Simulation summary

## Mg3CdO4 (space group I4/mmm)
r2SCAN meta-GGA results
magnetic moment per formula unit: 0.00 μB

## Ti3Sn2B4 (space group P-3m1)
DFT (PBEsol) results
net magnetic moment: 0.00 μB per formula unit

## CeCoOs (space group Imma)
r2SCAN meta-GGA results
total spin moment: 0.76 μB per formula unit

## In2MnF4 (space group I4/mmm)
r2SCAN+rVV10 results
remark: other calculations of this phase find no net moment
total magnetic moment per formula unit: 5.00 μ_B

## theta-Fe3C
DFT (PBEsol) results
total spin moment: 4.9 μB/formula unit

## CaCrRh2 (space group P4/mmm)
PBEsol+SOC results
remark: another spin order may be lower
total spin moment: 2.06 μB per formula unit

## AlV3O9 (space group C2/c)
r2SCAN meta-GGA results
total moment μ_tot: 0.00 μB per formula unit

## GdMn4Al8 (space group I4/mmm)
r2SCAN meta-GGA results
remark: the magnetic order is undecided
total magnetic moment per formula unit: 3.82 μ_B